Computed values

Li8GdCu (P4mm) by r2SCAN => unit cell volume 415.6 Å³, number of formula units Z 2, volume per atom 20.78 Å³
BiSeO (I4/mmm) by PET-OMat-S (machine-learned potential) => unit cell volume 254.3 Å³, number of formula units Z 4
NiAuIn (Imma) by r2SCAN => unit cell volume (Z = 4) 219.6 Å³, volume per atom 18.30 Å³
La2Ir4GeSi3 (P-4m2) by r2SCAN => unit cell volume (10 atoms) 178.7 Å³, volume per atom 17.87 Å³
Cs3NiGe4 (Pmmn) by r²SCAN+rVV10 => unit cell volume 541.1 Å³, number of formula units Z 2
TaReSi4 (P6422) by r2SCAN => unit cell volume (Z = 3) 243.5 Å³
BaMgSbH (P3m1) by mBEEF => unit cell volume (Z = 1) 105.1 Å³
ZrHf2Se (Cmcm) by r2SCAN => unit cell volume 324.0 Å³, number of atoms in the cell 16, volume per atom 20.25 Å³
Sc4RuCo (P4/mmm) by MACE-MPA-0 (machine-learned potential) => unit cell volume 117.6 Å³, number of formula units Z 1, volume per atom 19.59 Å³
Cd₅MgS₄Se₂ (Pmm2) by BEEF-vdW => unit cell volume 327.2 Å³, number of atoms in the cell 12
bcc Fe (Im-3m) by PBEsol => unit cell volume (2 atoms) 21.62 Å³
BaGa(BO₃)F₂ (P6₃/m) by r2SCAN => unit cell volume (16 atoms) 199.0 Å³, volume per atom 12.44 Å³